{"formula": "Ca2Co3Ir2B4", "sg": "Fmmm", "xc": "r²SCAN", "energy of formation [eV per atom]": -0.4}
{"formula": "tetragonal LiCa2C3H", "sg": "P4/mbm, tetragonal", "case": "electron carriers", "xc": "HSE06 with spin–orbit coupling", "Seebeck coefficient at 300 K (doping 1e+18 per cm³) [μV/K]": -570, "Seebeck coefficient at 300 K (doping 1e+19 per cm³) [μV/K]": -372, "Seebeck coefficient at 300 K (doping 1e+20 per cm³) [μV/K]": -179, "Seebeck coefficient at 300 K (doping 1e+21 per cm³) [μV/K]": -49}
{"formula": "Pd4Sn3Ge", "sg": "Pm", "xc": "r²SCAN", "volume [Å³ per atom]": 19}
{"formula": "orthorhombic Y3Cu8Al3", "sg": "Immm, orthorhombic", "xc": "r²SCAN", "mean Bader charge (Y) [e]": 1.70, "mean Bader charge (Cu) [e]": -0.95, "mean Bader charge (Al) [e]": 0.84}
{"formula": "(110) monoclinic Ti2Cr2C3 surface", "sg": "C2/m, monoclinic", "case": "thickness t = 11.3 Å", "xc": "r²SCAN", "work function [eV]": 3.0}
{"formula": "Lu2O2(O2)", "sg": "C2/m", "xc": "r²SCAN", "electron mass (at 25° from c) [m_e]": 2.4, "electron mass (along b) [m_e]": 4.6, "electron mass (at 25° from the normal to the bc plane) [m_e]": 5.1}
{"formula": "orthorhombic RbDy2CuSe4", "sg": "Cmcm, orthorhombic", "xc": "r2SCAN+rVV10", "vibrational free energy (50 K) [meV/atom]": 22, "vibrational free energy (100 K) [meV/atom]": 16, "vibrational free energy (200 K) [meV/atom]": -9, "vibrational free energy (298 K) [meV/atom]": -46, "vibrational free energy (600 K) [meV/atom]": -204, "vibrational free energy (1000 K) [meV/atom]": -473}
{"formula": "trigonal TlMgBiI6", "sg": "P312, trigonal", "xc": "optB88-vdW", "volume [Å³ per atom]": 42}
{"formula": "orthorhombic HfFeCo", "sg": "Imma, orthorhombic", "xc": "r²SCAN", "interband ε2 (3 eV)": 17, "interband ε2 (5 eV)": 7.5}
{"formula": "cubic La3Au3Bi4", "sg": "I-43d, cubic", "case": "electron carriers", "xc": "r2SCAN with spin–orbit coupling", "remark": "The undoped crystal's own electrons and holes change the coefficient by 10 μV/K or more up to 10¹⁹ per cm³ at 600 K and up to 10²⁰ at 900 K, and the second set's often at heavier doping and lower temperature too. Those values hang on the gap, and on giving electrons and holes the same relaxation time. r2SCAN usually makes a gap too narrow. HSE06 gives these bands a gap of 0.49 eV", "Seebeck coefficient at 300 K (doping 1e+18 per cm³) [μV/K]": -462, "Seebeck coefficient at 300 K (doping 1e+19 per cm³) [μV/K]": -270, "Seebeck coefficient at 300 K (doping 1e+20 per cm³) [μV/K]": -115, "Seebeck coefficient at 300 K (doping 1e+21 per cm³) [μV/K]": -47}
{"formula": "monoclinic Cs4NpBr7", "sg": "C2/m, monoclinic", "xc": "r2SCAN+rVV10", "net moment [μB per atom]": 0.3}
{"formula": "monoclinic K(HF)(H2PO4)", "sg": "P21/c, monoclinic", "case": "electron carriers", "xc": "r2SCAN with spin–orbit coupling", "Seebeck coefficient at 600 K (doping 1e+18 per cm³) [μV/K]": -502, "Seebeck coefficient at 600 K (doping 1e+19 per cm³) [μV/K]": -306, "Seebeck coefficient at 600 K (doping 1e+20 per cm³) [μV/K]": -130}
{"formula": "anatase TiO2", "sg": "I41/amd", "case": "F on O's site next to N on O's site", "xc": "HSE06", "remark": "F_O–N_O(+8) may not be converged; F_O–N_O(+6) has rearranged away from the named sites; F_O–N_O(+6) may not be converged", "transition level above valence band (+8/+6) [eV]": 0.82, "transition level below conduction band (+8/+6) [eV]": 2.83}
{"formula": "rhombohedral MgSrNF", "sg": "R3m, rhombohedral", "xc": "HSE06", "remark": "doubtful: two programs disagree under PBEsol", "volume [Å³ per atom]": 19}
{"formula": "tetragonal BaPr2CuO5", "sg": "P4/mbm, tetragonal", "xc": "r2SCAN+U", "net moment without 4f moments [μB per formula unit]": 1, "magnetisation without 4f moments [T]": 0.087}
{"formula": "monoclinic SrZrPb2O7", "sg": "C2, monoclinic", "xc": "PBEsol", "mean electron mass [electron masses]": 0.35}
{"formula": "Y2Ti2O5Te2", "sg": "I4/mmm", "case": "at 300 K", "xc": "r2SCAN+rVV10", "median free path (heat carriers) [nm]": 36, "median speed (heat carriers) [km/s]": 2.5, "median lifetime (heat carriers) [ps]": 13}
{"formula": "monoclinic AgP3S6", "sg": "P2/c, monoclinic", "xc": "r2SCAN+rVV10", "electrons per atom (filled shells, Ag 4d)": 9.9, "band centre from the valence band top (filled shells, Ag 4d) [eV]": -2.93, "electrons per atom (filled shells, P 3p)": 2.9, "electrons per atom (filled shells, S 3p)": 4.4, "band centre from the valence band top (filled shells, S 3p) [eV]": -3.11}
{"formula": "tetragonal YBiO2I2", "sg": "P4mm, tetragonal", "xc": "r2SCAN+rVV10 shifted to the HSE06 gap", "refractive index at long wavelengths": 2.40, "electronic permittivity": 5.77, "refractive index at 589 nm": 2.53, "birefringence at long wavelengths": 0.162, "birefringence at 589 nm": 0.198, "Abbe number": 14}
{"formula": "cubic Y3ZrF", "sg": "Pm-3m, cubic", "xc": "r2SCAN+rVV10", "density [g/cm³]": 5.25, "energy above competing phases [meV/atom]": 256, "cohesive energy [eV/atom]": 4.93, "states at Fermi level [per eV per atom]": 0.85}
{"formula": "YHfNbO6", "sg": "P-31c", "case": "on the lattice of LaHfNbO6", "xc": "r²SCAN", "lowest optical phonon at the zone centre (negative if imaginary) [cm⁻¹]": 26.46, "mean electronic relative permittivity": 4.280, "long-wavelength refractive index (mean over directions)": 2.069, "birefringence (extraordinary less ordinary index)": -0.213}
{"formula": "triclinic MgNi2Fe3Sb(PO4)6", "sg": "P1, triclinic", "xc": "r2SCAN+U", "distance to the next valence band of its spin [eV]": 1.61, "distance to the valence top of the other spin [eV]": 0.02}
{"formula": "cubic HfAgAuIn", "sg": "F-43m, cubic", "xc": "r²SCAN", "nearest neighbours (Ag–In) [Å]": 2.91, "nearest neighbours (Hf–Au) [Å]": 2.91}
{"formula": "triclinic Ac2MgMoO6", "sg": "P-1, triclinic", "xc": "r2SCAN+U", "energy above hull [meV/atom]": 0.0, "density [g/cm³]": 8.42, "formation energy with spin-orbit coupling [eV/atom]": -3.183}